DFT results

Q: What does PBE0-1/3 give for CdLi4N2 (C2/m) ((0001) biaxial strain, ε = -1.2%) (remark: doubtful)?
A: The extinction coefficient at 589 nm is 0.000.